Calculated properties

We ran DFT (r2SCAN) on Cd2Ga2O5 (R3m) and found that its net magnetic moment is 0.00 μB/formula unit. We ran DFT (r2SCAN) on antifluorite dilithium sulfide and found that its net magnetic moment is 0.00 μB/formula unit. We ran r²SCAN+rVV10 on RhSiSe (Pbca) and found that its total spin moment is 0.00 μB/formula unit. When Ba2Mn3O5 (Immm) is calculated with DFT (r2SCAN) (remark: another spin order may be lower), the total spin moment is 13.51 μB/formula unit.